BiP (space group C2/m) was studied in r2SCAN+rVV10, where its field gradient Vzz (Bi) equals 16.3 ×10²¹ V/m², its field gradient's asymmetry (Bi) equals 0.48, its quadrupole coupling size (Bi) equals 167 MHz, its highest NQR line (Bi) equals 27.3 MHz, its field gradient Vzz (P) equals -5.84 ×10²¹ V/m² and its field gradient's asymmetry (P) equals 0.36.
Within r2SCAN meta-GGA, SrCo2GeN (space group Cmcm) is found to have a field gradient Vzz (N) of 1.90 ×10²¹ V/m², a field gradient's asymmetry (N) of 0.67, a quadrupole coupling size (N) of 0.939 MHz and a highest NQR line (N) of 0.863 MHz.
Within r2SCAN+U, BaVF6 (space group C2/m) is found to have a site moments (V) of 0.78 μB.
Within r2SCAN meta-GGA, SnGe3S4 (space group Pm) (remark: signs depend on the cell's orientation) is found to have a second-harmonic coefficient (d12) of 39.6 pm/V, a second-harmonic coefficient (d11) of 27.7 pm/V, a second-harmonic coefficient (d33) of -13.5 pm/V, a second-harmonic coefficient (d31) of -9.73 pm/V, a second-harmonic coefficient (d32) of -2.80 pm/V and a second-harmonic coefficient (d13) of 2.16 pm/V.
MnCoRuGe (space group F-43m) was studied in r2SCAN meta-GGA (remark: metallic, and in good metals electrons carry most of the heat), where its bulk over shear modulus equals 2.14, its longitudinal sound speed equals 5.84 km/s, its transverse sound speed equals 3.13 km/s, its mean sound speed equals 3.50 km/s, its Debye temperature equals 446 K and its minimum lattice thermal conductivity equals 1.2 W/(m K).
CsYCdBr6 (space group P312) was studied in r2SCAN+rVV10, where its hydrostatic bulk modulus equals 11.9 GPa.
TaCoGa (space group P-6m2) was studied in r2SCAN meta-GGA, where its electrons per atom (filled shells, Ga 4p) equals 2.5 and its band centre from the Fermi level (filled shells, Ga 4p) equals -3.57 eV.
Within an estimate of Ce³⁺'s light (r2SCAN+U ΔSCF and a learned potential's force constants), Li8Sr3Ca3Si4N12 (space group P1) is found to have an estimated Stokes shift of Ce³⁺ of 0.34 eV and an estimated width of each of Ce³⁺'s two emission bands at 300 K of 247 meV.